r²SCAN+SOC gives Ag$_{3}$GeZr$_{2}$ (Pmm2) a unit-cell volume of 110.8 Å³, a number of formula units Z of 1 and a volume per atom of 18.46 Å³. r²SCAN gives B$_{3}$HfN$_{2}$Zr$_{5}$ (Cm) a unit-cell volume (22 atoms) of 323.5 Å³. r²SCAN+rVV10 gives Br$_{6}$CsLiPu (P$\bar{3}$1c) a unit-cell volume (18 atoms) of 695.9 Å³ and a volume per atom of 38.66 Å³. HISS gives Cu$_{7}$Pb (I4/mmm) (remark: doubtful: it relaxed to a cell whose proportions differ from the given one's by over 8%) a unit-cell volume of 218.0 Å³ and a number of atoms in the cell of 16. r²SCAN gives Mg$_{4}$SSe$_{2}$Te$_{2}$Zn (P1) a unit-cell volume of 273.1 Å³, a number of atoms in the cell of 10 and a volume per atom of 27.31 Å³. PET-OMat-S (machine-learned potential) predicts that CoNi2Cu2 (R3m) has a unit-cell volume (hexagonal axes, 15 atoms) of 167.2 Å³ and a volume per atom of 11.14 Å³. PBEsol gives AlGaN$_{4}$Sc$_{2}$ (P3m1) a unit-cell volume of 200.5 Å³ and a number of atoms in the cell of 16. r²SCAN predicts that As$_{2}$MnRb$_{2}$ (Ibam) has a unit-cell volume (20 atoms) of 662.2 Å³.